First-principles data

wurtzite beryllia [P63mc], H–vacancy complex (H(i)–V(Be)); HSE; transition level above valence band (+1/0): 0.88 eV; transition level below conduction band (+1/0): 8.70 eV; transition level above valence band (0/-1): 1.56 eV; transition level below conduction band (0/-1): 8.01 eV; transition level above valence band (-1/-3): 7.87 eV; transition level below conduction band (-1/-3): 1.71 eV